Computed values

Rb2MnF6 (P63mc) | r2SCAN+U | conventional cell volume: 290.3 Å³ | number of formula units Z: 2 | volume per atom: 16.13 Å³
CuNi2Y3 (P4/mmm) | MACE-MPA-0 (machine-learned potential) | conventional cell volume (6 atoms): 120.7 Å³
Au5In (P-62m) | DFT (r2SCAN) | volume of the conventional unit cell (Z = 1): 108.3 Å³
CdGeO3 (R-3c) | DFT-PBEsol | volume of the unit cell (hexagonal axes, Z = 6): 312.1 Å³
Br3MgRb (P63/mmc) | r2SCAN+rVV10 | volume of the unit cell: 304.0 Å³ | number of atoms in the cell: 10 | volume per atom: 30.40 Å³
InN5Sc2Y2 (I4mm) | DFT (r2SCAN) | conventional cell volume: 260.9 Å³ | number of formula units Z: 2
HfTiZr6Pd4 (I4mm) | PET-OMat-S (machine-learned potential) | volume of the conventional unit cell (24 atoms): 471.0 Å³
cubic perovskite O3PbZr | DFT (LDA) | unit cell volume (5 atoms): 69.72 Å³